WC run on MnIn (#221) (remark: not the ground state) finished: net magnetization = 0.00 μB per atom
optB86b-vdW run on USi2 (I41/amd), (100) surface, 7.7 Å film (remark: doubtful: it includes the strain energy of another functional's geometry) finished: γ_surf = 2.02 J/m^2
r2SCAN+rVV10 run on Y2GeSe (#141) finished: interband ε_2 at 0.5 eV = 17, interband ε_2 at 0.75 eV = 16, interband ε_2 at 1 eV = 15, interband ε_2 at 1.25 eV = 14, interband ε_2 at 1.5 eV = 13, interband ε_2 at 2 eV = 9.4
r2SCAN run on Ba2Au3Sn4Sb (#115) finished: G-modulus = 20.0 GPa, elastic modulus = 53.8 GPa, Poisson's ratio (μ) = 0.35, volumetric mass density = 8.76 g/cc, bulk modulus = 58.3 GPa, universal elastic anisotropy index = 0.24
r2SCAN run on RhPt2 (P-3m1) finished: computed energy gap = 0.00 eV
r2SCAN+rVV10 run on Tl4Sn5S12 (#2) finished: m_h at 13° to [001] = 1.4 m0, m*_h (10° off [1−10]) = 2.4 m0, m*_h (18° off [110]) = 7.3 m0
r2SCAN run on Er2Hf2O7 (#227) finished: volumetric mass density = 9.53 g/cc, formation energy ΔE_cp relative to the most competing phases = 61 meV per atom
r2SCAN+rVV10 run on SrGa2Te4 (#97) finished: absolute value of the nuclear quadrupole coupling constant of gallium = 3.92 MHz, highest Ga NQR frequency = 1.97 MHz, Te-site V_zz = -35.8 ×10²¹ V/m², (V_xx − V_yy)/V_zz at the Te site = 0.36
r2SCAN run on Cu7Te4 (#164) finished: ΔH_f = -0.08 eV atom⁻¹
r2SCANh run on CaCu5-type LaNi5 (#191) finished: net magnetization = 0.36 μB per atom
TM run on RbSnSb (#156) finished: electron band mass = 0.09 m0
r2SCAN run on BaY2Si3O10 (#11) finished: nearest-neighbour bond length d(Si–O) = 1.61 Å, nearest-neighbour bond length d(Y–O) = 2.20 Å, nearest-neighbour bond length d(Ba–O) = 2.70 Å